4H-SiC, point defect Cu_Si by the study of a defect in DD-RSH-CAM (with r2SCAN's lattice and size correction) → donor level below the CBM (DD-RSH-CAM) 3.30 eV, DD-RSH-CAM acceptor transition level of the defect relative to the valence band maximum 1.30 eV, DD-RSH-CAM depth of the defect's deepest level from the nearer band edge 1.60 eV